## Au3Pd4(001) (Immm), 9.9 Å thin film
DFT (r2SCAN) results
mean nearest-neighbor separation: 2.756 Å
z_max − z_min of the slab's atomic positions: 8.333 Å
closest atom–atom distance: 2.743 Å

## film of half-Heusler LiAlSi(110) on monoclinic AlWO4(20-1)
r²SCAN+rVV10 with HSE06 band edges results
valence band lineup (film measured from the substrate): 1.90 eV
conduction band lineup (film measured from the substrate): 0.0285 eV

## AgTi4 (I4/mmm), shear strain of +3% between the [100] and [001] directions
hybrid DFT (HSE06) results
calculated Eg: 0.00 eV

## C2H12F6N2Si (Pnnm)
r²SCAN+rVV10 results
electron effective mass: 1.10 m_0

## zincblende AlAs, O(As)
hybrid DFT (HSE06) results
acceptor level (-/0) above Ev: 1.50 eV
acceptor level (-/0) below Ec: 0.60 eV

## O2Si (C2221)
DFT (r2SCAN) results
frequency ω of the strongest infrared-active mode: 1083 cm^-1
infrared intensity IIR of the strongest IR-active phonon: 613 km/mol
total infrared absorption intensity: 2495 km/mol
ωLO,max: 1283 cm^-1

## SrGeSeO6 (P312)
DFT (r2SCAN) results
average phonon frequency of the Sr atoms: 133 cm^-1
average phonon frequency of the Ge atoms: 287 cm^-1
average phonon frequency of the Se atoms: 334 cm^-1
average phonon frequency of the O atoms: 494 cm^-1

## Fm-3m Ni(111) on P4/nmm LaCuOSe(101)
r²SCAN+rVV10 results
remark: this method failed a lab check: work of separation
work of separation: 1.67 J/m^2

## B1 CaTe
r²SCAN and r²SCAN+rVV10 results
static dielectric constant: 11.2

## MgMnO8W2 (P-1), periodic 2/2 multilayer
HISS results
remark: not the ground state
calculated Eg: 4.07 eV

## CoNiPt6 (P4/mmm)
DFT (r2SCAN) results
magnitude of e²qQ/h at the Ni site: 28.6 MHz
highest nuclear quadrupole resonance frequency of nickel: 14.3 MHz

## NiPtSb (P21/m)
DFT (r2SCAN) results
ε2^inter(0.5 eV): 27
ε2^inter(0.75 eV): 26
ε2^inter(1 eV): 25
ε2^inter(1.25 eV): 25
ε2^inter(1.5 eV): 22
ε2^inter(2 eV): 18

## CuGe3La2Pd4 (P-4m2)
DFT (r2SCAN) results
ε1 at 633 nm: -1.5
imaginary part of the dielectric constant at a wavelength of 633 nm: 12

## MgS2Sn (R-3m), under 2 GPa
DFT (r2SCAN) results
volume: 20.6 Å3/atom

## InAlSb2 (P-4m2), holes
r²SCAN+SOC results
remark: The undoped crystal's own electrons and holes change the coefficient by 10 μV/K or more up to 10¹⁸ per cm³ at 900 K, and the second set's often at heavier doping and lower temperature too. Those values hang on the gap, and on giving electrons and holes the same relaxation time. r2SCAN usually makes a gap too narrow. HSE06 gives these bands a gap of 1.02 eV
900 K Seebeck coefficient when doped to 1e+18 carriers per cubic centimeter: 464 uV/K
900 K Seebeck coefficient when doped to 1e+19 carriers per cubic centimeter: 381 uV/K
900 K Seebeck coefficient when doped to 1e+20 carriers per cubic centimeter: 205 uV/K
900 K Seebeck coefficient when doped to 1e+21 carriers per cubic centimeter: 84 uV/K

## Ga3Ru(001) (P42/mnm), RuGa-terminated, with Ga beneath, from the bulk band edges
hybrid DFT (HSE06) results
surface ionization energy: 4.68 eV

## Ca2La2Ru (P4/mmm)
DFT (r2SCAN) results
single-crystal elastic constant C11: 68.4 GPa
single-crystal elastic constant C12: 33.9 GPa
single-crystal elastic constant C13: 18.8 GPa
single-crystal elastic constant C33: 53.2 GPa
single-crystal elastic constant C44: 13.2 GPa
single-crystal elastic constant C66: 22.9 GPa

## AlMg2Zn (Cm)
DFT (r2SCAN) results
magnitude of e²qQ/h at the Al site: 2.36 MHz
highest nuclear quadrupole resonance frequency of aluminum: 0.694 MHz

## BF8N (Pbcm)
r²SCAN+rVV10 results
electric field gradient (EFG) Vzz at boron nuclei: 0.07 ×10²¹ V/m²
electric field gradient asymmetry η at the boron nucleus: 0.19
magnitude of e²qQ/h at the B site: 0.068 MHz
highest nuclear quadrupole resonance frequency of boron: 0.034 MHz
electric field gradient (EFG) Vzz at nitrogen nuclei: 0.10 ×10²¹ V/m²
electric field gradient asymmetry η at the nitrogen nucleus: 0.15

## Ba3Cu3Zn8 (Immm)
DFT (r2SCAN) results
Ba 5d projected DOS at the Fermi level (states/eV per Ba atom): 0.94
Cu 3d projected DOS at the Fermi level (states/eV per Cu atom): 0.078
Zn 3d projected DOS at the Fermi level (states/eV per Zn atom): 0.008

## CaIn2Sb (P4/mmm)
r²SCAN+rVV10 results
hyperbolic spectral bandwidth Δ(ħω): 0.00 eV
⟨ε2^inter⟩ (800–2500 nm): 55

## perovskite CaCsF3, F(i)
r²SCAN with HSE06 band edges results
0–0 transition energy for electron capture starting from charge state 0: 6.53 eV
dFC (electron capture, initial charge state 0): 2.26 eV
mean phonon energy of the q → q − 1 electron-capture transition with q = 0: 62 meV
Huang–Rhys factor S (lower bound, electron capture, q = 0): 36.3
peak photon energy emitted if electron capture by the 0 charge state is radiative: 4.26 eV

## As2PtSi3 (P1), V(Si), site 1a: 0.19 0.75 0.84
r²SCAN with HSE06 band edges results
remark: further charges may be stable
number of unpaired electrons in the 0 charge state: 0.00
number of unpaired electrons in the -1 charge state: 1
number of unpaired electrons in the -2 charge state: 0.00

## Sr2YAg5S6 (C2/m), Sr on Y's site
hybrid DFT (HSE06) results
acceptor level (-/0) above Ev: 0.06 eV
acceptor level (-/0) below Ec: 2.23 eV

## Hf2Ge (I4/mcm)
DFT (r2SCAN) results
average phonon frequency of the Hf atoms: 123 cm^-1
average phonon frequency of the Ge atoms: 198 cm^-1

## chalcopyrite ZnSnAs2 (I-42d), (103) surface
r²SCAN+rVV10 results
γ_surf: 0.89 J/m^2

## FeLa2O6Sn (R-3)
r²SCAN+U results
maximum local spin magnetic moment μ_spin within a sphere: 3.48 μ_B

## CuIrS4Sn (Imma)
HSE06+SOC results
thermopower of the undoped material at 900 K assuming DOS-proportional scattering: -844 uV/K

## AsCaK (P4/nmm)
DFT-PBEsol results
isotropic shear modulus μ (Hill approximation): 11.08 GPa
modulus of elasticity (Hill average): 28.77 GPa
elastic modulus C11: 48.16 GPa
elastic modulus C12: 3.54 GPa
elastic modulus C13: 17.85 GPa

## Ba8O18Pt4Y3 (Pm-3m)
DFT (r2SCAN) results
single-crystal elastic constant C11: 218 GPa
single-crystal elastic constant C12: 50.5 GPa
single-crystal elastic constant C44: 30.3 GPa

## CoO6Sr3Zn(110) (C2/c), Sr-terminated, with O beneath, from the bulk band edges
r²SCAN+U results
surface electron affinity: 2.47 eV

## BiGaO3 (P31), (2-1-11) surface
DFT (r2SCAN) results
γ_surf: 0.90 J/m^2